Q: What does r2SCAN give for the Rh-Ga compound RhGa in P2_13 (under biaxial strain of -2% in the (001) plane)?
A: The density is 10.41 g/cm³, the mean distance to the nearest neighbour is 2.487 Å, the shortest distance from Ga to its first shell of neighbours is 2.487 Å, the longest distance from Ga to its first shell of neighbours is 3.018 Å and the strain normal to the (001) plane is 2.076 %.